Simulation summary

| Crystal | Symmetry | Theory | Single-crystal elastic constant C11 [GPa] | Single-crystal elastic constant C12 [GPa] | Single-crystal elastic constant C13 [GPa] | Single-crystal elastic constant C22 [GPa] | Single-crystal elastic constant C23 [GPa] | Single-crystal elastic constant C33 [GPa] |
|---|---|---|---|---|---|---|---|---|
| CuTaNbTe4 | Pm | r2SCAN | 128 | 37.0 | 32.7 | 87.9 | 47.5 | 114 |